compound  space group  theory  result
Au1 Ga2 Pd1  P4/mmm  HSE03  volume of the conventional unit cell 63.19 Å³; number of atoms in the cell 4; volume per atom 15.80 Å³
Cd2 Hg2 Mg1 S5  Imm2  PET-OMAD-S (machine-learned potential)  volume of the conventional unit cell 489.8 Å³; number of formula units Z 2
Ge1 W5  Cmmm  r2SCAN  volume of the conventional unit cell 187.8 Å³; number of formula units Z 2
N20 Na5 Ta12  C2/m  r2SCAN  volume of the conventional unit cell (Z = 2) 890.2 Å³; volume per atom 12.03 Å³
Al1 Pd6 Sb1  Cmmm  PET-OMAD-S (machine-learned potential)  volume of the conventional unit cell 720.4 Å³; number of formula units Z 6
Ge1 N4 Si2  P2₁/m  LDA  volume of the conventional unit cell 152.1 Å³; number of formula units Z 2; volume per atom 10.86 Å³
Hf3ZrO8  I-42m  r2SCAN  volume of the conventional unit cell (24 atoms) 264.7 Å³
Al2 In1 N4 Y1  Cm  AM05  volume of the conventional unit cell (Z = 2) 215.0 Å³; volume per atom 13.44 Å³
Hf1 Mo1  Cmmm  PBE  volume of the conventional unit cell (4 atoms) 73.72 Å³
S2 Se2 Te2 Zr3  P3m1  r2SCAN+rVV10  volume of the conventional unit cell 238.0 Å³; number of formula units Z 1; volume per atom 26.45 Å³
Sc3As2  R-3m  LDA  volume of the conventional unit cell (hexagonal axes) 320.2 Å³; number of atoms in the cell 15; volume per atom 21.35 Å³
Ag1 Bi5 S8  C2/m  HSE06  volume of the conventional unit cell 719.0 Å³; number of formula units Z 2